Computed values

| formula | symmetry | method | result |
|---|---|---|---|
| BrHORa | Pnma | r2SCAN meta-GGA | E above hull 0.0 meV per atom; cohesive energy per atom 4.14 eV per atom; crystal density 5.69 g/cc; energy of formation including the spin-orbit interaction -2.148 eV per atom |
| Br6GdRb3 | C2 | r2SCAN+rVV10 | E above hull 70 meV per atom; cohesive energy per atom 3.59 eV per atom; crystal density 3.44 g/cc |
| Ca4MgTe5 | R-3m | r2SCAN+rVV10 | E above hull 18 meV per atom; cohesive energy per atom 4.05 eV per atom; crystal density 4.44 g/cc; energy of formation including the spin-orbit interaction -1.720 eV per atom |
| KRbSnZn | P2_1/m | r2SCAN meta-GGA | E above hull 0.0 meV per atom; cohesive energy per atom 1.82 eV per atom; crystal density 3.43 g/cc; energy of formation including the spin-orbit interaction -0.243 eV per atom |
| colinowensite (Han purple) | - | r2SCAN+U | E above hull 0.0 meV per atom; crystal density 4.18 g/cc |
| H3Na | C2/m | r2SCAN+rVV10 | E above hull 68 meV per atom; cohesive energy per atom 2.12 eV per atom; crystal density 0.81 g/cc |
| AlLiPdZr | F-43m | r2SCAN meta-GGA | E above hull 0.0 meV per atom; cohesive energy per atom 4.41 eV per atom; crystal density 6.04 g/cc |
| Ba2MgTeO6 | Fm-3m | r2SCAN meta-GGA | E above hull 0.0 meV per atom; cohesive energy per atom 5.03 eV per atom; crystal density 6.44 g/cc; energy of formation including the spin-orbit interaction -2.513 eV per atom |